Simulation summary

Formula, Symmetry, Method, Remark, Result
FeNiP6, C2/m, r2SCAN meta-GGA, -, C46 0.1 GPa
YbFeGe, C2/m, r2SCAN meta-GGA, -, C46 11.8 GPa
Ba2Y(BO3)2Cl, P2_1/m, r2SCAN meta-GGA, -, C44 27.8 GPa; C55 26.9 GPa; C66 41.6 GPa; C15 -13.9 GPa; C25 -9.1 GPa; C35 -7.9 GPa
NiP4O12, C2/c, r²SCAN+U, -, C11 62.8 GPa; C12 38.5 GPa; C13 9.6 GPa; C22 94.0 GPa; C23 41.2 GPa; C33 73.2 GPa
Zr2NiAl5, Pbam, r2SCAN meta-GGA, -, C11 238 GPa; C12 51.3 GPa; C13 70.9 GPa; C22 241 GPa; C23 69.1 GPa; C33 224 GPa
ScPdCu, Cmcm, r2SCAN meta-GGA, -, C44 32.8 GPa; C55 55.3 GPa; C66 36.3 GPa
Co3In2O8, C2/m, r²SCAN+U, -, C11 341 GPa; C12 118 GPa; C13 153 GPa; C22 342 GPa; C23 136 GPa; C33 306 GPa
BaCuCoF6, C2, r²SCAN+U and HSE06, -, C44 27.8 GPa; C55 31.1 GPa; C66 8.8 GPa; C15 11.6 GPa; C25 -15.9 GPa; C35 4.1 GPa
Sm3Mn4Sn4, Immm, r2SCAN meta-GGA, -, C44 35.2 GPa; C55 47.0 GPa; C66 61.8 GPa
InNb4Te8, Imm2, r²SCAN+rVV10, elastically unstable, C44 -9.6 GPa; C55 24.1 GPa; C66 27.6 GPa
LaMg6Zn2, P4/mmm, r2SCAN meta-GGA, -, C11 75.9 GPa; C12 27.1 GPa; C13 40.7 GPa; C33 50.6 GPa; C44 42.0 GPa; C66 35.0 GPa
Rh2HfAl, I4/mmm, r2SCAN meta-GGA, -, C11 284 GPa; C12 163 GPa; C13 170 GPa; C33 276 GPa; C44 100 GPa; C66 138 GPa
FeTiTaO6, P4_2nm, r²SCAN+U, -, C11 288 GPa; C12 193 GPa; C13 160 GPa; C33 467 GPa; C44 113 GPa; C66 203 GPa
MoSiP3O11, R-3c, r²SCAN+U, -, C11 79.9 GPa; C12 13.3 GPa; C13 26.7 GPa; C33 143 GPa; C44 25.2 GPa; C14 -4.6 GPa
Ba3Zn4Si2, C2/m, r2SCAN meta-GGA, -, C11 71.4 GPa; C12 21.5 GPa; C13 26.8 GPa; C22 88.8 GPa; C23 24.2 GPa; C33 68.1 GPa
UIr2, Fd-3m, r2SCAN meta-GGA, -, C11 313 GPa; C12 163 GPa; C44 121 GPa
Ca8Ag2Au, C2/m, r2SCAN meta-GGA, -, C11 39.7 GPa; C12 14.3 GPa; C13 16.4 GPa; C22 37.4 GPa; C23 25.7 GPa; C33 28.4 GPa
Lu3Ni2Ge3, Cmcm, r2SCAN meta-GGA, -, C44 76.4 GPa; C55 75.6 GPa; C66 74.0 GPa
CrSi4P4, P1, r2SCAN meta-GGA, -, C45 11.2 GPa; C46 -12.9 GPa; C56 -3.8 GPa
VCr2, I4/mmm, r2SCAN meta-GGA, -, C11 265 GPa; C12 56.4 GPa; C13 25.9 GPa; C33 268 GPa; C44 75.9 GPa; C66 74.5 GPa
Zn2V4O9, P-1, r²SCAN+U, -, C24 -7.2 GPa; C25 -3.7 GPa; C26 3.2 GPa; C34 1.0 GPa; C35 -8.1 GPa; C36 1.9 GPa
Ca4AlGe3, Pmm2, r2SCAN meta-GGA, -, C11 106 GPa; C12 23.1 GPa; C13 25.9 GPa; C22 92.1 GPa; C23 23.4 GPa; C33 94.1 GPa
BaNiSi3, Cmcm, r2SCAN meta-GGA, -, C11 160 GPa; C12 53.2 GPa; C13 37.3 GPa; C22 113 GPa; C23 57.8 GPa; C33 147 GPa
CoC8O4F4·4H2O, P-1, r²SCAN+U+rVV10, -, C44 19.0 GPa; C55 32.6 GPa; C66 16.4 GPa; C14 -6.3 GPa; C15 -19.8 GPa; C16 8.2 GPa
VMoNi4, C2/m, r2SCAN meta-GGA, -, C46 4.7 GPa
CaPdIn, Pnma, r2SCAN meta-GGA, -, C11 89.0 GPa; C12 51.3 GPa; C13 47.7 GPa; C22 88.3 GPa; C23 68.1 GPa; C33 106 GPa
Fe5CoAl6, P2/m, r2SCAN meta-GGA, -, C11 262 GPa; C12 97.4 GPa; C13 29.1 GPa; C22 143 GPa; C23 96.2 GPa; C33 266 GPa
La2Rh3IrSi4, P-4m2, r2SCAN meta-GGA, -, C11 232 GPa; C12 129 GPa; C13 118 GPa; C33 217 GPa; C44 71.4 GPa; C66 52.3 GPa
PrMg, Pm-3m, r2SCAN meta-GGA, -, C11 51.7 GPa; C12 30.6 GPa; C44 38.4 GPa
rhodium(V) fluoride, C2/c, r²SCAN+rVV10, -, C11 42.2 GPa; C12 11.1 GPa; C13 20.0 GPa; C22 36.8 GPa; C23 10.1 GPa; C33 115 GPa
C6H8FeN8O2S2, C2/c, r²SCAN+rVV10, -, C44 8.9 GPa; C55 11.7 GPa; C66 16.5 GPa; C15 3.0 GPa; C25 -0.4 GPa; C35 3.5 GPa
corderoite (Hg3S2Cl2), -, r²SCAN+rVV10, -, C11 31.2 GPa; C12 30.3 GPa; C44 11.2 GPa